Computed values

| formula | symmetry | theory | remark | result |
|---|---|---|---|---|
| Mg2 N1 Pb1 | R-3m | DFT-r2SCAN | - | cell volume (hexagonal axes, 12 atoms) 223.1 Å³ |
| Rb2CaZn2Se4 | C2/m | DFT-PBEsol | - | cell volume (18 atoms) 489.5 Å³; volume per atom 27.19 Å³ |
| Ag1 Rh5 Y6 | Immm | DFT-r2SCAN | - | cell volume 492.2 Å³; number of atoms in the cell 24; volume per atom 20.51 Å³ |
| Ba2 N4 P1 V1 | P4mm | DFT-r2SCAN | - | cell volume (8 atoms) 121.0 Å³ |
| Mo1 Ta2 W3 | Amm2 | DFT-PBEsol | - | cell volume (12 atoms) 193.8 Å³ |
| P1 Sb1 Sc1 Ta1 | P-6m2 | DFT-PBEsol | - | cell volume (Z = 2) 153.9 Å³ |
| YNiPt2 | P4/mmm | DFT-r2SCAN | - | cell volume (Z = 1) 65.12 Å³; volume per atom 16.28 Å³ |
| Pt4Pd4MgCd | C2/m | DFT-HSE06 | - | cell volume (20 atoms) 309.6 Å³ |
| As2 In3 Sb1 | I-4m2 | SevenNet-l3i5 (machine-learned potential) | - | cell volume (12 atoms) 382.5 Å³ |
| Cd2 Cs2 Cu2 S1 Se3 | Cm | DFT (LDA) | - | cell volume 536.1 Å³; number of formula units Z 2; volume per atom 26.81 Å³ |
| NiRhSi4 | P4/mmm | SG4 | - | cell volume 83.12 Å³; number of formula units Z 1; volume per atom 13.85 Å³ |
| Cr1 Ga1 Mn2 | P4/mmm | SevenNet-0 (machine-learned potential) | doubtful: it relaxed to a cell whose proportions differ from the given one's by over 8% | cell volume (4 atoms) 49.10 Å³ |
| Fe1 Li1 P1 | P4/nmm | DFT-PBEsol | - | cell volume (Z = 2) 77.52 Å³ |
| Co1 Ga1 Pt1 Ti1 | F-43m | DFT-r2SCAN | - | cell volume (Z = 4) 223.8 Å³ |
| Al1 As4 Ga2 In1 | P-42m | DFT-r2SCAN | - | cell volume 193.1 Å³; number of atoms in the cell 8 |
| Al2 O1 Te2 | Imm2 | DFT-PBEsol | - | cell volume (10 atoms) 275.4 Å³ |
| O2 Te1 V2 | I41md | DFT-PBEsol | - | cell volume 304.7 Å³; number of atoms in the cell 20 |
| Rb3ScV2O8 | P-3m1 | DFT-r2SCAN | - | cell volume 230.2 Å³; number of atoms in the cell 14 |
| Mn1 O6 Zn5 | Cm | MACE-MPA-0 (machine-learned potential) | not the ground state | cell volume 304.8 Å³; number of formula units Z 2 |
| CSi7 | Pm | GFN1-xTB (tight binding) | - | cell volume (Z = 1) 151.4 Å³ |
| W4Se5Te3 | Cm | rev-vdW-DF2 | - | cell volume 540.5 Å³; number of formula units Z 2 |
| La1 Lu1 O7 Si2 | C2 | SevenNet-0 (machine-learned potential) | - | cell volume (Z = 2) 300.5 Å³ |
| Pb3ZnSTe3 | Amm2 | DFT-PBEsol | - | cell volume (16 atoms) 494.2 Å³; volume per atom 30.89 Å³ |
| Al2 Hf1 N4 Zr1 | R3m | DFT-PBEsol | - | cell volume (hexagonal axes) 241.9 Å³; number of formula units Z 3 |
| InGaAlP3 | P3m1 | GFN1-xTB (tight binding) | - | cell volume (6 atoms) 138.6 Å³ |
| tetragonal PbBi2Ta2O9 | - | DFT-r2SCAN | - | cell volume (28 atoms) 380.4 Å³ |
| μ-Ta7Ni6 | - | DFT-PBEsol | - | cell volume (hexagonal axes) 547.8 Å³; number of atoms in the cell 39 |
| Ag1 Mn1 Te3 | C2/c | r2SCAN+rVV10 | - | cell volume (40 atoms) 1082 Å³; volume per atom 27.05 Å³ |
| Al4 Cu1 Ti1 | P3m1 | EAM (force field) | - | cell volume 96.92 Å³; number of formula units Z 1 |
| B1 C18 N1 Si20 | Pmm2 | DFT-r2SCAN | - | cell volume (40 atoms) 415.6 Å³ |
| O4 Ti1 V1 | P21/c | DFT (LDA) | - | cell volume (Z = 2) 117.1 Å³; volume per atom 9.758 Å³ |
| F6 Sc1 V1 | P-31m | vdW-DF-cx | - | cell volume 117.0 Å³; number of formula units Z 1 |